Computed values

[r2SCAN] triclinic RuP₄, self-trapped hole (STH) (remark: no self-trapped carrier was found): trapping energy = 0.00 eV